Sr3GaP3 (space group Pnma); r²SCAN+rVV10; field gradient Vzz (Ga): -3.81 ×10²¹ V/m²; field gradient's asymmetry (Ga): 0.54; quadrupole coupling size (Ga): 15.8 MHz; highest NQR line (Ga): 8.25 MHz